Simulation summary

crystal, space group, functional, result
Sn3S4, "C2/m, no. 12", GW (G0W0@r2SCAN), calculated least direct gap 0.81 eV; quasiparticle weight at valence top 0.75; quasiparticle weight at conduction bottom 0.76; calculated band gap with spin-orbit coupling 0.80 eV; calculated least direct gap with spin-orbit coupling 0.80 eV
perovskite VCdO3, "Pnma, no. 62", HSE06 hybrid DFT, calculated least direct gap 1.94 eV
BiScS2, P1, r2SCAN+rVV10, calculated least direct gap 0.81 eV; calculated band gap with spin-orbit coupling 0.00 eV
hexagonal lanthanum hydroxide, -, GW (G0W0@r2SCAN), calculated least direct gap 6.49 eV; quasiparticle weight at valence top 0.78; quasiparticle weight at conduction bottom 0.85; calculated band gap with spin-orbit coupling 6.49 eV; calculated least direct gap with spin-orbit coupling 6.49 eV